Simulation summary

Mn2RuC6As6 in P-31m, trigonal
functional: r2SCAN
mass per unit volume: 3.686 g/cm³
average nearest-neighbor distance ⟨dNN⟩: 1.869 Å
lattice constant a: 7.431 Å
lattice constant c: 6.901 Å
d_avg (As site to first-shell neighbours): 1.718 Å

BaAg2Se2 in C2/m, monoclinic
functional: r2SCAN+rVV10
mass per unit volume: 6.50 g/cm³
cohesive energy: 3.82 eV per atom

Pt3AuSi6 in R-3m, rhombohedral
functional: r2SCAN
remark: elastically unstable
mass per unit volume: 9.61 g/cm³

AcTaO4 in P2/c, monoclinic
functional: r2SCAN+rVV10
mass per unit volume: 8.95 g/cm³
formation energy ΔEcp relative to the most competing phases: 38 meV/atom
cohesive energy: 7.47 eV per atom

La2SnSe5 in Pbam, orthorhombic
functional: HSEsol
mass per unit volume: 6.62 g/cm³
formation energy ΔEcp relative to the most competing phases: -2 meV/atom
experiment: La2SnSe5 (tetragonal): density 6.23 g/cm³

amorphous Hf42Si24Zr23Al11 oxide
functional: r2SCAN+rVV10
remark: a learned potential made the glass
dens.: 6.13 g/cm³

Tl3Sr2YO8 in Pmc2_1, orthorhombic
functional: r2SCAN
mass per unit volume: 8.18 g/cm³
formation energy ΔEcp relative to the most competing phases: 6 meV/atom
cohesive energy: 4.64 eV per atom

MgWOF5 in P4, tetragonal
functional: r2SCAN+U
mass per unit volume: 4.62 g/cm³
formation energy ΔEcp relative to the most competing phases: 23 meV/atom